Computed values

| Formula | Space group | Method | Result |
|---|---|---|---|
| C1 Cr4 Cu2 N1 | Pmm2, No. 25 | PET-OMat-S (machine-learned potential) | volume of the unit cell 86.39 Å³; number of formula units Z 1 |
| Cd3 Hg1 S2 Te2 | Pm, No. 6 | PBEsol | conventional cell volume 235.4 Å³; number of formula units Z 1 |
| tetragonal strontium titanate | I4/mcm, No. 140 | r²SCAN+rVV10 | cell volume 236.4 Å³; number of formula units Z 4 |
| rhombohedral sodium azide | - | r2SCAN | unit cell volume (hexagonal axes, 12 atoms) 176.3 Å³ |